First-principles data

RuGe in Pm$\bar{3}$m, cubic / LDA / unit cell volume (Z = 1): 26.43 Å³
Zr2HfO6 in P-3m1 / PBE / unit-cell volume: 100.1 Å³ / number of formula units Z: 1 / volume per atom: 11.12 Å³